Crystal & Symmetry & System & Theory & Remark & Result \\
\hline
CaAu2SnSe4 & I222 & - & r2SCAN+rVV10 & - & exfoliation energy 21.9 meV/Å²; exfoliation energy 134 meV/atom; layer ionisation energy 6.32 eV \\
Ag$_2$ZrSc$_3$ & P4/mmm, No. 123 & - & r2SCAN & - & volume 21.2 Å³ per atom \\
I-42m Ag$_2$ZnSnS$_4$ (001)/I4/mmm Sr$_4$P$_2$O (001) & - & - & r2SCAN+rVV10 & - & work of separation 1.21 J/m²; shortest distance across 2.39 Å; interface dipole 0.810 eV \\
TaRhSr$_2$O$_6$ & I4/m, No. 87 & - & r2SCAN + SOC & The undoped crystal's own electrons and holes change the coefficient by 10 μV/K or more up to 10¹⁸ per cm³ at 900 K, and the second set's often at heavier doping and lower temperature too. Those values hang on the gap, and on giving electrons and holes the same relaxation time. r2SCAN usually makes a gap too narrow. HSE06 gives these bands a gap of 2.99 eV & undoped Seebeck coefficient (a, 900 K) -730 μV/K; undoped Seebeck coefficient (c, 900 K) -160 μV/K \\
Na$_2$K$_4$TeO$_6$ & P2$_1$/c, No. 14 & - & r2SCAN shifted to the HSE06 gap & - & refractive index at long wavelengths 1.69; electronic permittivity 2.84; refractive index at 589 nm 1.71; birefringence at long wavelengths 0.013; birefringence at 589 nm 0.014; Abbe number 40 \\
BeKCl$_3$ & C2/m, No. 12 & - & r2SCAN+rVV10 & - & energy above hull 0.0 meV/atom; cohesive energy 3.74 eV/atom; density 2.19 g/cm³ \\
Ir$_6$PuSi$_4$ & P-6m2, No. 187 & - & r2SCAN & - & volume 14.8 Å³ per atom \\
Sc$_4$NCl$_5$ & C2/m, No. 12 & - & r2SCAN & - & states at the Fermi level 0.14 per eV per atom \\
Co$_7$Ti$_5$ & P-3m1, No. 164 & - & r2SCAN & - & shear modulus 50.1 GPa; Young's modulus 136 GPa; Poisson ratio 0.36; density 7.03 g/cm³; hydrostatic bulk modulus 163 GPa; universal anisotropy index 1.1 \\
ScTl$_2$P$_2$S$_7$ & C2, No. 5 & - & r2SCAN+rVV10 & - & nearest neighbours (P–S) 1.99 Å; nearest neighbours (Sc–S) 2.62 Å; nearest neighbours (Tl–S) 3.03 Å \\
vacancy-ordered double perovskite Cs2TeCl6 & Fm-3m & - & r2SCAN+rVV10 & - & rms displacement along one axis at 298 K (Cs) 0.165 Å; rms displacement along one axis at 298 K (Te) 0.129 Å; rms displacement along one axis at 298 K (Cl) 0.166 Å \\
CuMg$_5$ & P-62m, No. 189 & (10-10) facet, 9.2 Å slab & EAM (force field) & - & surface energy 0.49 J/m² \\
SnCaSrN & Cmcm, No. 63 & 119Sn Mössbauer spectrum & r2SCAN & - & isomer shift against CaSnO3 or SnO2 (Sn) 2.27 mm/s; quadrupole splitting (Sn) 0.73 mm/s; field gradient Vzz (Sn) -8.03 ×10²¹ V/m²; field gradient's asymmetry (Sn) 0.79 \\
Cr$_5$Re & P2/m, No. 10 & - & PET-OMat-S (machine-learned potential) & - & volume 12.2 Å³ per atom \\
AlCr$_2$W & Fm-3m, No. 225 & - & r2SCAN & - & volume 13.7 Å³ per atom \\
Ca2NiTe4O10Cl2 & P-1 & - & r2SCAN+U & - & Curie Weiss temperature -0.74 K \\